crystal  symmetry  method  remark  energy relative to the composition-weighted average of SnC and SnGe in their F-43m forms [meV/atom]
Sn2GeC  P-4m2  r2SCAN meta-GGA  doubtful: it includes the strain energy of another functional's geometry  256.7